We ran r2SCAN+rVV10 on a film of CaMg2As2(0001) (P-3m1) on Ga2AsP(100) (P-4m2) [zincblende (110)] and found that its work of separation is 0.89 J/m^2, its shortest interfacial contact distance is 2.46 Å and its potential step due to the interface dipole is -1.34 eV.
When a film of Al(100) (Fm-3m) on CdZnTe2(100) (P-4m2) [zincblende (110)], fit 3 is calculated with r2SCAN+rVV10 (remark: this method failed a lab check: work of separation), the work of separation is 0.562 J/m^2.
When a film of AuZn(110) (Pm-3m) on TiSi2(021) (Cmcm) is calculated with r2SCAN+rVV10, the work of separation is 2.02 J/m^2, the shortest interfacial contact distance is 2.36 Å and the ΔΦ (AuZn relative to TiSi2) is 0.103 eV.
When a film of NdGa2(10-11) (P6/mmm) on Fe3Al(110) (Fm-3m) is calculated with r2SCAN+rVV10, the work of separation is 2.67 J/m^2, the shortest interfacial contact distance is 2.34 Å and the ΔΦ (NdGa2 relative to Fe3Al) is -0.894 eV.
We ran r2SCAN+rVV10 on a film of KCl(100) (Fm-3m) on Mg3Sb2(10-11) (P-3m1) and found that its work of separation is 0.44 J/m^2, its shortest interfacial contact distance is 2.46 Å and its potential step due to the interface dipole is -1.15 eV.
We ran r2SCAN+rVV10 on the Hf-terminated HfB2(0001)–Al(111) interface and found that its work of separation is 3.73 J/m^2, its work of adhesion (capped at twice the metal surface energy) is 2.06 J/m^2, its contact angle is 0 ° and its interfacial distance is 2.37 Å.
When a film of SrZn2As2(0001) (P-3m1) on MgI2(0001) (P-3m1), fit 2 is calculated with r2SCAN+rVV10, the work of separation is 0.243 J/m^2, the shortest interfacial contact distance is 3.34 Å and the potential step due to the interface dipole is 0.412 eV.
When a film of PtSe2(0001) (P-3m1) on AlGaN2(110) (Pmc21) [wurtzite (10-10)] is calculated with r2SCAN+rVV10 (remark: this method failed a lab check: work of separation), the work of separation is 0.560 J/m^2.
When a film of SrCO3(001) (Pnma) on Ba2PbO4(112) (I4/mmm) is calculated with r2SCAN+rVV10, the work of separation is 0.869 J/m^2, the shortest interfacial contact distance is 2.37 Å and the potential step due to the interface dipole is -1.33 eV.
We ran r2SCAN+rVV10 on a film of WB(001) (I41/amd) on Ti6O(10-10) (P-31c) and found that its work of separation is 4.41 J/m^2, its shortest interfacial contact distance is 2.13 Å and its ΔΦ (WB relative to Ti6O) is 1.48 eV.
When a film of PtO2(100) (Pnnm) on ZnSe(110) (F-43m) is calculated with r2SCAN+rVV10, the work of separation is 1.31 J/m^2, the shortest interfacial contact distance is 1.91 Å and the potential step due to the interface dipole is 1.35 eV.
We ran r2SCAN+rVV10 on the rutile-type SiO2(100)–Sb(0001) interface (remark: this method failed a lab check: a work of adhesion's change between two substrates) and found that its work of separation is 0.21 J/m^2 and its work of adhesion (capped at twice the metal surface energy) is 0.21 J/m^2.
When I4/mmm RbAgO(110) on R-3m Bi2Se3(0001) is calculated with r2SCAN+rVV10, the work of separation is 0.32 J/m^2, the shortest interfacial contact distance is 3.21 Å and the potential step due to the interface dipole is -1.58 eV.
When a film of Pt(110) (Fm-3m) on Si3N4(10-10) (P63/m), fit 2 is calculated with r2SCAN+rVV10 (remark: this method failed a lab check: work of separation), the work of separation is 3.08 J/m^2.
When a film of FeCo(110) (Pm-3m) on KTaO3(110) (Pm-3m) is calculated with r2SCAN+rVV10 (remark: this method failed a lab check: work of separation), the work of separation is 1.42 J/m^2.
When a film of Cu3TaSe4(110) (P-43m) on CuInS2(110) (I-42d) is calculated with r2SCAN+rVV10, the work of separation is 0.710 J/m^2 and the shortest interfacial contact distance is 2.18 Å.